First-principles data

| Compound | Symmetry | Case | Theory | Remark | Result |
|---|---|---|---|---|---|
| C10H18CaCl2F2N2O4 | P21 | - | HSE06 | - | calculated band gap 6.25 eV |
| CaBaSbF₇ | P2₁/c, No. 14 | - | r2SCAN | - | mean phonon frequency ⟨ω⟩ for Ba atoms 92 1/cm; mean phonon frequency ⟨ω⟩ for Ca atoms 222 1/cm; mean phonon frequency ⟨ω⟩ for Sb atoms 158 1/cm; mean phonon frequency ⟨ω⟩ for F atoms 241 1/cm |
| Nb4ZnC2As | P-6m2 | - | r2SCAN | - | Nb 4d orbital occupancy per atom 4.2; EF-referenced center of mass of the occupied Nb 4d partial DOS -3.31 eV; Zn 3d orbital occupancy per atom 9.9; EF-referenced center of mass of the occupied Zn 3d partial DOS -7.02 eV; C 2p orbital occupancy per atom 3.2; EF-referenced center of mass of the occupied C 2p partial DOS -4.64 eV |
| Rh₂IrV₃ | C2/m, No. 12 | - | HSE06 | - | DOS within ~0.2 eV of EF 0.746 states/eV per atom |
| antiperovskite SnSr₃O | - | Mn atom occupying a Sr lattice site (MnSr), in the growth that favours it most | r2SCAN+rVV10 with HSE06 band edges | - | formation energy for EF in the middle of the band gap 1.45 eV |
| ordered Cu₂Ga₀.₅Al₀.₅ | C2/m, No. 12 | - | r2SCAN | - | reflectivity (450 nm) 59 %; reflectivity (550 nm) 65 %; reflectivity (633 nm) 67 %; reflectivity (650 nm) 68 % |
| Bi₄O₇ | P-1, No. 2 | - | r2SCAN | - | Fröhlich α (electrons) 2.87; conduction-band polaron binding energy 138 meV; electron effective mass including polaronic renormalisation 2.6 m₀; average ħω_LO 46 meV |
| monoclinic As₂Se₃(010) covered by hexagonal Zr(10-11) | - | - | r2SCAN+rVV10 | this method failed a lab check: work of separation | work of separation 3.81 J/m2 |